First-principles data

TaRh3 on AlGaN2(000-1) by r2SCAN → interface energy 1.96 J/m²
LaGa2 on CdS(0001) by r2SCAN → interface energy -1.63 J/m²
Tb on CdTe(001) by r2SCAN → interface energy -1.71 J/m²
Mg₂Er/6H-SiC(0001) metal-semiconductor junction by r2SCAN → interface energy 0.88 J/m²
Mo₃Ga/Cd₂SeTe(001) metal-semiconductor junction by r2SCAN → interface energy 1.55 J/m²
Ir/c-BN(110) metal-semiconductor junction by r2SCAN → interface energy 4.38 J/m²
Rh₂Si/AlGaSb₂(110) metal-semiconductor junction by r2SCAN → interface energy 0.43 J/m²
Ga/InAlAs₂(110) metal-semiconductor junction by r2SCAN → interface energy 0.52 J/m²
HfW₂/AlN(0001̄) metal-semiconductor junction by r2SCAN → interface energy 1.86 J/m²
Ni₂Si/Si(001) metal-semiconductor junction, with interfacial Te by r2SCAN → interface energy 1.22 J/m²
LaSi2 on CdZnTe2(001) by r2SCAN → interface energy -0.74 J/m²
LaS/4H-SiC(0001) metal-semiconductor junction by r2SCAN → interface energy 2.18 J/m²